Sr3Au4Sn4 [Immm], (100) surface, ending in Sr3Au4Sn4 over Sr3Au4Sn4 by r2SCAN => work function 3.41 eV
CuSnSbS4 [Imma], (011) surface, ending in half a plane of Sn over Cu by r2SCAN => work function 4.83 eV
perovskite MnVO3 [Pnma], (140) surface by r2SCAN => work function 4.65 eV
Ba2IrPtZn6 [Fm-3m], (100) surface, ending in half a plane of Ba2Zn2 over IrPtZn4 by r2SCAN => work function 2.68 eV
orthorhombic Th₂Hf₃ [Cmcm, #63], (100) facet by r2SCAN => work function 2.91 eV
tetragonal In₄Sb₃Se [I-42m, #121], (103) facet by r²SCAN+rVV10 => work function 4.19 eV
Zr2Rh5Ga [P4/mmm], (111) surface by r2SCAN => work function 4.20 eV
tetragonal LaRh₂SnGe [P4/nmm, #129], (100) facet, LaRh₂SnGe-terminated, with LaRh₂SnGe beneath by r2SCAN => work function 3.91 eV
Mo₂RuNi, (100)-oriented film, about 8 Å thick ({110} on the underlying tetragonal axes) by r2SCAN => work function 4.47 eV
hexagonal YFeCo₃B [P6/mmm, #191], (0001) facet, YFe₂-terminated, with 3 Co beneath by r2SCAN => work function 4.05 eV
tetragonal EuNi₂As₂ [P4/nmm, #129], (102) facet by r2SCAN => work function 3.92 eV
tetragonal Ta₂Ru [I4/mmm, #139], (116) facet by PBEsol => work function 4.13 eV
cubic HfRh₃B [Pm-3m, #221], (310) facet by PBEsol => work function 4.58 eV
tetragonal Mg₃AgCu₂ [P4/mmm, #123], (110) facet, 6.6 Å film by LDA => work function 4.19 eV
Zr₂Ge, (101)-oriented film, about 10 Å thick, with Al for the outermost Ge by AM05 => work function 3.11 eV
tetragonal TiAl₃N₄ [I4/mmm, #139], (100) facet, 10.3 Å film by HSE03 => work function 1.90 eV